Simulation summary

Y$_{6}$IrO$_{12}$ (R$\bar{3}$), absolute temperature 600 K
functional: r2SCAN meta-GGA
a-axis lattice thermal conductivity of a single 100 nm grain: 2.2 W/m·K
lattice thermal conductivity along the b axis within a single 100 nm grain: 2.2 W/m·K
lattice thermal conductivity along the c axis within a single 100 nm grain: 2.6 W/m·K